Simulation summary

Task: estimate the HSE06 result for a (101̄0) slab of heazlewoodite-type Ni₃Se₂ (slab thickness = 8.6 Å).
Answer: electron work function 5.15 eV